DFT results

compound	space group	method	remark	excess enthalpy over a mechanical mixture of P63/mmc NbS2 and P63/mmc VS2 [meV per atom]
VNb3S8	Imm2, No. 44	HSE06+D3(BJ)	doubtful: it includes the strain energy of another functional's geometry	-16.68